Calculated properties

[r2SCAN meta-GGA] orthorhombic Sc3OsC4 in Immm: product of resistivity and electron mean free path along the least favourable axis = 56.5 ×10⁻¹⁶ Ω m²
[r²SCAN+rVV10] orthorhombic vanadium disulfide (VS2) in Fmm2: dE_g/dP = -101 meV/GPa, theoretical volumetric deformation potential of the energy gap = 3.32 eV, theoretical dE_g^dir/d ln V = -0.66 eV, normalized volume derivative of the magnetic moment, (V/M)(dM/dV) = 0.38, inverse volume compressibility = 33.0 GPa